compound; symmetry; theory; E_above_hull [meV/atom]; cohesive energy per atom [eV/atom]; electronic density of states at the Fermi level N(E_F) [per eV per atom]; bare Sommerfeld coefficient [mJ/(mol K²)]; calculated density [g/cm3]
LaSc₄Ag₅; P4/mmm, no. 123; r²SCAN; 10; 3.70; 0.71; 16.7; 6.72